DFT results

According to HSE06, rhombohedral Al2AuNi [R3m, No. 160] has a calculated E_gap of 0.00 eV.
At the r2SCAN level, Cu9Au2Ge [P4/mmm] shows a mean atoms-in-molecules (AIM) charge on Cu of 0.14 e, a mean atoms-in-molecules (AIM) charge on Au of -0.59 e and a mean atoms-in-molecules (AIM) charge on Ge of -0.08 e.
According to r2SCAN+U+rVV10 shifted to the HSE06 gap, tetragonal NiRb2Cl5 [I4mm, No. 107] has a calculated onset energy in excess of the band gap Eg of 0.18 eV, a photon energy at which the direct absorption coefficient reaches 10 μm⁻¹ of 1.67 eV, a 589 nm absorption coefficient due to k-conserving transitions of 20 per μm and a limiting efficiency of a 0.5-micrometre-thick solar cell based on the direct absorption spectrum of 25.5 %.
At the r2SCAN level, the (11-20) facet of trigonal PbBAsO5 [P3_1, No. 144] shows a surface energy σ of 0.42 J/m².
According to r2SCAN, cubic TiSnPb2O6 [Fm-3m, No. 225] (+2.25% (001) biaxial strain) has a hole effective mass (harmonic mean over directions) of 0.514 m0, a strain energy per atom of 12.00 meV per atom and an average in-plane stress (σxx + σyy)/2 (tensile > 0) of 6.655 GPa.
At the HSE06 level, the (110) surface of CaTiO3 [Cmcm] (ending in 2 O over O and Ca, from the bulk band edges) shows a surface EA of 3.49 eV.
At the r2SCAN level, the (210) facet of cubic BiLuSrBaO6 [F-43m, No. 216] (remark: may be polar) shows a surface energy σ of 1.27 J/m².
According to r2SCAN, cubic AlVNb6 [Pm-3, No. 200] has an elastic modulus c11 of 276 GPa, an elastic modulus c12 of 114 GPa and an elastic modulus c44 of 58.4 GPa.
At the r2SCAN level, Ti2TaGe6 [C222] shows a calculated E_gap of 0.00 eV.
At the r2SCAN+U level, monoclinic AlFeLa2O6 [P2_1/c, No. 14] (temperature: 300) (remark: without scattering by spins) shows a maximum directional κL at 300 K from the r2SCAN+U phonon Boltzmann transport equation of 4.93 W/m·K, an orientation-averaged κph at 300 K with all elements monoisotopic (Boltzmann transport, r2SCAN with a Hubbard U correction) of 4.39 W/m·K, a lattice thermal conductivity along the a axis at 300 K from the Boltzmann transport equation with r2SCAN+U of 4.93 W/m·K, a b-axis κL at 300 K from the phonon BTE with r2SCAN+U of 4.76 W/m·K and a κL along c at 300 K (r2SCAN+U, phonon BTE) of 3.48 W/m·K.
At the PBEsol level, the (001) facet of monoclinic InAg8Au2 [C2/m, No. 12] (12.5 Å slab) shows a density of states within about 0.2 eV of the Fermi energy of 0.279 states/eV per atom.
According to r2SCAN, interstitial N (N_i) in amorphous O0.6667Ti0.3333 (⟨…⟩ over sites) (remark: the same calculation in HSE06 failed its lab check; a learned potential made the glass) has a (0/-3) defect level above the top of the valence band of 2.23 eV.
According to r2SCAN, monoclinic Ga3AuCa3 [C2/m, No. 12] has a plasma frequency of 3.11 eV, a vF,rms of 3.61 ×10⁵ m/s, a ρ·λ of 19.9 ×10⁻¹⁶ Ω m², a minimum plasma frequency of 2.43 eV, a largest principal plasma frequency of 3.94 eV and a best-axis ρλ of 13.4 ×10⁻¹⁶ Ω m².
According to PBEsol, hexagonal SnCa6Sr6Si5 [P-6, No. 174] (-0.75% (0001) biaxial strain) has a strain energy per atom of 0.887 meV per atom and an average in-plane stress (σxx + σyy)/2 (tensile > 0) of -0.584 GPa.
According to r2SCAN+D3(BJ)+SOC, orthorhombic Hg4S3Te [Amm2, No. 38] has an E_f of -0.24 eV per atom.
At the r2SCAN with HSE06 band edges level, a missing Al atom (VAl) in cubic Al3InP4 [P-43m, No. 215] shows a no-phonon line energy for hole trapping by the defect in charge state -2 of 1.35 eV, an E_rel (h⁺ capture at q = -2) of 0.11 eV, a luminescence band maximum for radiative capture of a hole by the defect with charge -2 of 1.24 eV and a free-to-bound emission linewidth at 300 K (hole capture in charge state -2) of 0.18 eV.
At the r2SCAN level, tetragonal Sn3Ba4O10 [I4/mmm, No. 139] shows a mass-specific heat capacity at 300 K of 0.339 J g⁻¹ K⁻¹.
At the r2SCAN level, cubic BiIrZr [F-43m, No. 216] shows a Zr RMS displacement per axis at 0 K of 0.034 Å, an Ir RMS displacement per axis at 0 K of 0.029 Å and a Bi RMS displacement per axis at 0 K of 0.028 Å.
According to r2SCAN with HSE06 band edges, antisite Ti on the Hf sublattice (TiHf) in triclinic hafnium titanate [P-1, No. 2] has an unpaired-electron count n_unp at a net charge of +3 of 1, an unpaired-electron count n_unp at a net charge of +2 of 0.00, an unpaired-electron count n_unp at a net charge of 0 of 0.00 and an unpaired-electron count n_unp at a net charge of -1 of 1.
At the r2SCAN+rVV10 level, In2GaO4 [Fd-3m] shows a calculated density of 6.70 g/cc, a decomposition energy ΔEd (compound minus competing phases) of 213 meV per atom, a cohesion energy of 4.51 eV per atom and a DOS at the Fermi level of 0.19 per eV per atom.
According to r2SCAN+U, monoclinic V3Mg2O8 [C2/m, No. 12] (for T = 300 K) has an a-axis lattice thermal conductivity of 5.7 W/m·K, a lattice thermal conductivity along the b axis of 6.5 W/m·K and a κL,c of 8.5 W/m·K.
At the r2SCAN level, the (211) facet of cubic Al4RhLi3 [Im-3m, No. 229] shows a surface energy σ of 1.08 J/m².
At the r2SCAN level, trigonal BiAlCsH [P3m1, No. 156] (remark: doubtful) shows a static k value of 11.2.
According to r2SCAN, the (10-11) facet of trigonal Mg3Sc9O2 [P-3m1, No. 164] (Sc6O2-terminated, with Sc3Mg3 beneath) has an E_vac − EF of 3.14 eV.